1. (001) AgAs3O8 surface (C2/m), terminated by a half-occupied layer of Ag, with O beneath, from the bulk band edges: r2SCAN meta-GGA valence band maximum below the vacuum level 6.00 eV
2. As15Te2S16Br15 (P1): r2SCAN meta-GGA clamped-ion permittivity ε∞ computed with the r2SCAN functional 7.37
3. Zr8Zn (I4/mmm): r2SCAN meta-GGA average atomic basin volume of zirconium from Bader analysis 22.0 Å3, average atomic basin volume of zinc from Bader analysis 23.5 Å3
4. SrMg2N2 (0001) on a RbHoSe2 (11-20) substrate, fit 2: r2SCAN+rVV10 work of separation 0.804 J m-2, shortest interfacial contact distance 2.21 Å, interfacial dipole -0.680 eV
5. ScAl8 (I4/mmm): r2SCAN meta-GGA worst-axis ρ0λ 11.9 ×10⁻¹⁶ Ω m²
6. ScZrZn2Ga2 (P-3m1): r2SCAN meta-GGA first-neighbor distance r(Zn–Ga) 2.46 Å, first-neighbor distance r(Sc–Ga) 2.94 Å, first-neighbor distance r(Zr–Zn) 2.97 Å
7. C6H6N4O8 (P-1): r2SCAN+rVV10 electron effective mass me* at 24° to [1−11] 10 m₀, electron effective mass me* at 7° to [11−1] 16 m₀, electron effective mass me* at 8° to [1−1−1] 30 m₀
8. Bi2AlS4Cl (C2/m): DFT (PBEsol) hole effective mass (harmonic mean over directions) 0.620 m₀, GH 16.89 GPa, isotropic Young's modulus in the Voigt–Reuss–Hill (VRH) scheme 41.67 GPa, Voigt-Reuss-Hill Poisson ratio ν_VRH 0.233, longitudinal sound velocity vl (polycrystalline) 2.919 km/s
9. Na4C4P3N (Fmm2), ordered C2 structure: CAM-B3LYP computed band gap 6.78 eV
10. neodymium scandium oxide (Pnma): r2SCAN meta-GGA ρ_calc 6.07 g cm⁻³, formation energy with respect to competing phases -47 meV/atom [experiment: density = 6.122 g/cm³ (perovskite, from unit-cell volume)]
11. CsScVF6 (Imma): r2SCAN+U total magnetic moment per atom 0.33 Bohr magnetons per atom
12. TmAu3 (Pmmn): r2SCAN meta-GGA ratio of absorption cross-section to particle volume for a small sphere suspended in water at wavelengths of 400 to 700 nm 25 μm²/μm³, ratio of absorption cross-section to particle volume for a small sphere suspended in water at wavelengths of 700 to 1350 nm 4.9 μm²/μm³
13. ordered Hf0.25Ti0.75Si0.5Ge0.5 (Pm): PET-MAD-S 1.6 (machine-learned potential) volume 16.0 Å³/atom
14. dipalladium silicide (P-62m): r2SCAN meta-GGA ρ_calc 9.45 g cm⁻³, formation energy with respect to competing phases -102 meV/atom, cohesion energy 4.97 eV atom⁻¹, total DOS at the Fermi energy 0.19 per eV per atom [experiment: density = 9.589 g/cm³ (Fe2P type, X-ray density)]
15. Ta2CrIr (P4/mmm): LAK computed band gap 0.00 eV
16. LiRhS2 (P-3m1): DFT (PBEsol) (remark: doubtful) electron effective mass 0.60 m₀
17. KCoCrSe3 (P21/m): r2SCAN meta-GGA shear modulus G 18.9 GPa, modulus of elasticity in tension 46.9 GPa, Poisson's ratio 0.24, ρ_calc 4.43 g cm⁻³, bulk modulus of elasticity 28.3 GPa, Ranganathan–Ostoja-Starzewski anisotropy index 1.1
18. MgZr2Co2 (Immm): r2SCAN meta-GGA partial DOS of Zr 4d states at EF per eV and Zr atom 0.69, partial DOS of Co 3d states at EF per eV and Co atom 0.40
19. Sr3GeO5 (P-43m): r2SCAN meta-GGA E_hull 74 meV/atom, cohesion energy 5.33 eV atom⁻¹, ρ_calc 4.63 g cm⁻³
20. TaAu (P4/nmm): EAM (force field) (remark: doubtful: it relaxed to a cell whose proportions differ from the given one's by over 8%; without LO-TO splitting) ω_max(Γ) 136 cm-1
21. ordered BaIn0.8Ga0.2 (P4/mmm): r2SCAN meta-GGA E_form -0.49 eV atom⁻¹
22. KCoO2 (I-42d): r2SCAN+U and HSE06 frequency of the highest polar LO mode 753 cm-1
23. vanadium(IV) oxide (Imm2): r2SCAN+U electron DOS mass mde 8.6 m₀, NC (300 K) 6.3e+20 cm^-3, CB1–CB2 separation within the CBM spin channel 0.15 eV, hole effective mass mh* 7.5 m₀, hole DOS effective mass 11 m₀, NV (300 K) 8.8e+20 cm^-3
24. Sr4CaZn (P4/mmm): r2SCAN meta-GGA bulk modulus K 16 GPa